Computed values

compound & method & remark & hole barrier from the lower sheet into the upper [eV] \\
\hline
Mo0.5W0.5Se2 on HfS2 & r2SCAN+rVV10 with HSE06 band edges & this method failed a lab check: barrier for holes & -1.42 \\
ZnPS3 on GeS & r2SCAN+rVV10 with HSE06 band edges & this method failed a lab check: barrier for holes & 1.30 \\
In2Se3-tet/ZrSSe van der Waals heterostructure & r2SCAN+rVV10 with HSE06 band edges & this method failed a lab check: barrier for holes & -0.772 \\
WSeS/MoTe₂ van der Waals heterostructure & r2SCAN+rVV10 with HSE06 band edges & this method failed a lab check: barrier for holes & 0.782 \\
PtTe₂/WS₂ van der Waals heterostructure & r2SCAN+rVV10 with HSE06 band edges & this method failed a lab check: barrier for holes & -1.26 \\